First-principles data

Within DFT-HSE06, a calcium vacancy defect in monoclinic ordered CaHf₀.₅Zr₀.₅O₃ (P2₁/c) (remark: further charges may be stable) is found to have a transition level below conduction band (+4/+3) of 5.70 eV, a transition level below conduction band (+3/+2) of 5.33 eV, a transition level above valence band (+2/-2) of 1.26 eV and a transition level below conduction band (+2/-2) of 4.59 eV. Within DFT-HSE06, an oxygen vacancy defect in melt-quenched amorphous silicon-nitrogen-oxygen (40 at.% Si, 40 at.% N and 20 at.% O) (average over sites) (remark: this method failed its lab check in oxides; a learned potential made the glass) is found to have a transition level below conduction band (+2/+1) of 3.78 eV, a transition level above valence band (+1/0) of 0.73 eV and a transition level below conduction band (+1/0) of 3.95 eV. Interstitial Na in 3C-SiC (F-43m) was studied in DD-RSH-CAM, where its transition level below conduction band (+1/0) equals 0.04 eV. Within r2SCAN with HSE06 band edges, interstitial Li in bixbyite In2O3 (Ia-3) is found to have a transition level below conduction band (+1/0) of 0.03 eV. Within DFT-HSE06, a gallium vacancy defect in orthorhombic Zn₂GaO₂N (Cmc2₁) is found to have a transition level below conduction band (+3/+1) of 1.52 eV, a transition level above valence band (+1/-1) of 2.03 eV and a transition level below conduction band (+1/-1) of 0.61 eV. Within r2SCAN with HSE06 band edges, the zirconium self-interstitial in triclinic ordered Hf₀.₇₅Zr₀.₂₅O₂ (P1) (remark: further charges may be stable) is found to have a transition level below conduction band (+4/+3) of 2.31 eV, a transition level above valence band (+3/+2) of 3.63 eV, a transition level below conduction band (+3/+2) of 2.15 eV, a transition level above valence band (+2/+1) of 3.70 eV and a transition level below conduction band (+2/+1) of 2.08 eV. The silicon self-interstitial in orthorhombic Si₂(CN₂)N₂ (Aea2) was studied in r2SCAN with HSE06 band edges (remark: further charges may be stable), where its transition level below conduction band (+4/+2) equals 5.44 eV, its transition level above valence band (+2/0) equals 2.33 eV, its transition level below conduction band (+2/0) equals 3.45 eV, its transition level above valence band (0/-1) equals 3.24 eV and its transition level below conduction band (0/-1) equals 2.53 eV. Fe on Zn's site in Ca2ZnO3 (Cmc21) was studied in r2SCAN with HSE06 band edges (remark: further charges may be stable), where its transition level below conduction band (+2/+1) equals 3.46 eV, its transition level above valence band (+1/0) equals 3.08 eV and its transition level below conduction band (+1/0) equals 0.98 eV. Within r2SCAN with HSE06 band edges, a hydrogen-on-oxygen substitution in cassiterite (tin dioxide) (remark: further charges may be stable) is found to have a transition level below conduction band (+1/0) of 0.02 eV. Measurements on SnO2 (P42/mnm) find a defect level below the conduction band of 50 meV (for H, donor, activation energy, seen after H2 exposure). Within r2SCAN with HSE06 band edges, sodium in an interstitial position in tetragonal perovskite barium titanate (remark: By its imaginary polar vibration the perfect crystal would distort at 0 K, and these numbers are for the undistorted form) is found to have a transition level below conduction band (+1/0) of 0.00 eV. Within DFT-HSE06, Al vacancy in Sr5CaAl2O8F2 (Fmm2) (remark: further charges may be stable) is found to have a transition level below conduction band (+3/+2) of 5.46 eV, a transition level above valence band (+2/+1) of 1.04 eV, a transition level below conduction band (+2/+1) of 4.96 eV, a transition level above valence band (+1/-1) of 1.40 eV and a transition level below conduction band (+1/-1) of 4.60 eV. A holmium-on-barium substitution in rhombohedral barium nitride hydride (R3̄m) was studied in r2SCAN with HSE06 band edges (remark: further charges may be stable; 4f levels left out), where its transition level below conduction band (+1/0) equals 0.00 eV. Within DD-RSH-CAM, a nitrogen vacancy defect in 4H-aluminum nitride (position 2a, x/a = 0, y/b = 0, z/c = 0.31) is found to have a transition level below conduction band (0/-1) of 0.99 eV, a transition level above valence band (-1/-2) of 6.17 eV and a transition level below conduction band (-1/-2) of 0.16 eV.